DFT results

Formula; Space group; Case; Method; Result
wurtzite aluminium phosphide; P63mc; (10-10) face, thickness t = 10.0 Å; PBE+D3(BJ); surface ionization energy 5.6 eV
HfSSe; -; atomically thin sheet; PW91; ionization potential 5.9 eV